compound	theory	result
CrO₂(100) (P4₂/mnm) on ZrO₂(110) (P2₁/c)	r²SCAN+rVV10	shortest film–substrate distance 1.82 Å; interface dipole (ID) 1.24 eV
HoHg(110) (Pm3̄m) on MgCl₂(0001) (P3̄m1)	r²SCAN+rVV10	shortest film–substrate distance 3.32 Å; interface dipole (ID) 0.89 eV
NbAs(001) (I4₁md) on Zr₃GeO₈(001) (I4̄2m)	r²SCAN+rVV10	shortest film–substrate distance 2.20 Å
TaB₂(101̄2) (P6/mmm) on BaTe(100) (Fm3̄m)	r²SCAN+rVV10	shortest film–substrate distance 2.82 Å; interface dipole (ID) 1.30 eV
Mg(0001) (P6₃/mmc) on AuI(001) (P4₂/ncm)	r²SCAN+rVV10	shortest film–substrate distance 3.28 Å; interface dipole (ID) -0.14 eV
Ta(110) (Im3̄m) on Zr₃N₄(101) (Pnma)	r²SCAN+rVV10	shortest film–substrate distance 2.07 Å; interface dipole (ID) 1.82 eV
Fm-3m Fe3Al(111) on Fm-3m Cs2ZrCl6(111)	r²SCAN+rVV10	shortest film–substrate distance 2.42 Å; interface dipole (ID) 0.51 eV
HfB₁₂(110) (Fm3̄m) on Y₂Ti₂O₇(110) (Fd3̄m)	r²SCAN+rVV10	shortest film–substrate distance 1.44 Å; interface dipole (ID) 0.834 eV